Simulation summary

At the HSE06 level, a Sc_Ga-Mn_Ga pair in GaN shows a double donor level (+1/+2) above E_v of 0.44 eV, a double donor level (+1/+2) below E_c of 2.76 eV, a donor level (0/+1) above E_v of 0.87 eV, a donor level (0/+1) below E_c of 2.33 eV, an acceptor level (-1/0) above E_v of 1.67 eV and an acceptor level (-1/0) below E_c of 1.53 eV. According to r²SCAN with HSE06 band edges, V_Ga in BaGaSnH (P3m1) (remark: further charges may be stable) has a double acceptor level (-2/-1) above E_v of 0.23 eV, a double acceptor level (-2/-1) below E_c of 0.59 eV, a triple acceptor level (-3/-2) above E_v of 0.63 eV and a triple acceptor level (-3/-2) below E_c of 0.19 eV.